AuAg14Te in Amm2 by r2SCAN -> total DOS at the Fermi energy calculated with SOC 0.28 per eV per atom
SnRhY2 in P21/m by r2SCAN -> total DOS at the Fermi energy calculated with SOC 0.42 per eV per atom